Calculations on BaHgSn (space group P63/mmc) with r²SCAN+rVV10 yield a net magnetization of 0.00 μB per atom.
With DFT (r2SCAN), we obtain for VCuSb (space group P4/nmm) (remark: The state that began with all its spins parallel has lost its moments, and lies 77 meV per spin above this order in r2SCAN, which is far less than parallel spins do in the model. So its spins don't follow the model, and none of these values can be relied on) a mean atomic spin moment of vanadium including its induced spin density of 1.39 Bohr magnetons.
With r²SCAN+U, we obtain for perovskite HoVO3 (temp. 300 K) a lattice thermal conductivity κ_L of an individual 100 nm crystallite along the a axis of 4.3 W/(m·K), a κ_L along b in a single 100 nm grain of 4.2 W/(m·K) and a lattice contribution to the thermal conductivity along c within one grain of size 100 nm of 4.0 W/(m·K).
With r²SCAN+rVV10, we obtain for NaGaSn2Br6 (space group R3) a hull distance of 93 meV/atom, a cohesive energy of 2.91 eV atom⁻¹, a mass density of 3.99 g cm⁻³ and a formation energy with SOC of -0.903 eV atom⁻¹.
Calculations on neutral V_Hf in HfNi7As2 (space group I4/mmm) (calculated in a cell of 50 atoms) with hybrid DFT (HSE06) yield a density of states N(E) averaged over approximately E_F ± 0.4 eV of 0.321 states/eV per atom.
With HSE06 + spin-orbit coupling, we obtain for n-type conduction in Zn3BeSe4 (space group P-43m) a 300 K Seebeck coefficient when doped to 1e+18 carriers per cubic centimeter of -263 μV/K, a 300 K Seebeck coefficient when doped to 1e+19 carriers per cubic centimeter of -100 μV/K and a 300 K Seebeck coefficient when doped to 1e+20 carriers per cubic centimeter of -26 μV/K.
Calculations on HoNi4B (space group P6/mmm) with DFT (r2SCAN) yield a shear modulus μ of 85.5 GPa, an elastic modulus (E) of 221 GPa, a Poisson's ratio of 0.29, a mass density of 9.47 g cm⁻³, a bulk modulus (K) of 178 GPa and a universal anisotropy index A^U of 0.05.
Calculations on AgCd2(PO4)2 (space group P-1) with DFT (r2SCAN) yield a hull distance of 3 meV/atom, a cohesive energy of 4.49 eV atom⁻¹ and a mass density of 5.00 g cm⁻³.
Calculations on Sb2Se2S (space group R3m) with r²SCAN+rVV10 yield a m_h* (ab plane) of 0.52 mₑ and a hole effective mass along c of 0.54 mₑ.
Calculations on Li7TaMo4Tc3O24 (space group R3) with r²SCAN+U yield a mass density of 5.30 g cm⁻³.
Calculations on La10S19 (space group P42/n) with DFT (r2SCAN) yield a highest infrared-active longitudinal optical mode frequency of 410 1/cm.
Calculations on AuBiTe (space group C2/c) with PET-OMAD-S (machine-learned potential) (remark: doubtful: it relaxed to a cell whose proportions differ from the given one's by over 8%) yield a formation energy of -0.10 eV atom⁻¹.